First-principles data

InZnSr4 [P4/mmm, no. 123]
functional: PET-MAD-S 1.6 (machine-learned potential)
unit cell volume: 235.8 Å³
number of formula units Z: 1

Al5Cu [P4/mmm, no. 123]
functional: LDA
unit-cell volume (6 atoms): 89.08 Å³
volume per atom: 14.85 Å³

La2Fe2CoPtB4 [C222]
functional: HSE
unit cell volume: 279.2 Å³
number of atoms in the cell: 20

Sr5BaSe2Te4 [C2/m, no. 12]
functional: GGA-PBEsol
cell volume: 834.9 Å³
number of atoms in the cell: 24
volume per atom: 34.79 Å³

InYS3 [Pnma, no. 62]
functional: r²SCAN
unit cell volume (20 atoms): 442.0 Å³
volume per atom: 22.10 Å³

InBN2 [Pmmn]
functional: rev-vdW-DF2
unit-cell volume: 90.78 Å³
number of atoms in the cell: 8

SnSbTe [P3m1, no. 156]
functional: r²SCAN+rVV10
cell volume V: 190.9 Å³
number of formula units Z: 2

Ni5La9O19 [Fmm2, no. 42]
functional: r²SCAN+U
cell volume V: 1885 Å³
number of formula units Z: 4

AlGa3P2As2 [Pmm2, no. 25]
functional: AM05
unit-cell volume: 172.0 Å³
number of formula units Z: 1

AuTeI [P21/c, no. 14]
functional: r²SCAN
unit cell volume: 421.8 Å³
number of formula units Z: 4

PtNi2Hf [P4/mmm, no. 123]
functional: r²SCAN
unit-cell volume: 55.36 Å³
number of atoms in the cell: 4
volume per atom: 13.84 Å³

ordered SnSe0.25Te0.75 [C2/m, no. 12]
functional: PET-OMAD-S (machine-learned potential)
volume of the conventional unit cell (16 atoms): 476.0 Å³

NaNH2 [Pmmn, no. 59]
functional: r²SCAN+D3
unit-cell volume (8 atoms): 83.20 Å³

ordered ZnSe0.5Te0.5 [P-4m2, no. 115]
functional: PET-OMAD-S (machine-learned potential)
unit cell volume: 100.5 Å³
number of atoms in the cell: 4

Cs2NiBr5 [I4mm]
functional: SevenNet-l3i5 (machine-learned potential)
cell volume V: 626.0 Å³
number of atoms in the cell: 16

ReTi2 [I4/mmm, no. 139]
functional: r²SCAN
unit cell volume: 96.24 Å³
number of atoms in the cell: 6